Within PBEsol, LaBi2SbO6 (Cmc21) is found to have a least principal strain coefficient in a field along the polar axis of -4.3 pC/N, a largest coupling of a shear thickness vibration of 4.1 %, a largest transverse coefficient e31,f of a clamped film of 0.95 C/m² and a largest harvesting figure e31,f²/ε of 2.2 GPa. Within r²SCAN, Zn2RbCl5 (P31m) is found to have a least principal strain coefficient in a field along the polar axis of -0.9 pC/N, a largest coupling of a shear thickness vibration of 4.4 %, a largest transverse coefficient e31,f of a clamped film of 0.06 C/m² and a largest harvesting figure e31,f²/ε of 0.0 GPa. Within PBEsol, CsV3O12SeTe (P63) is found to have a least principal strain coefficient in a field along the polar axis of 3.7 pC/N, a largest coupling of a shear thickness vibration of 2.1 %, a largest transverse coefficient e31,f of a clamped film of 0.45 C/m² and a largest harvesting figure e31,f²/ε of 2.0 GPa.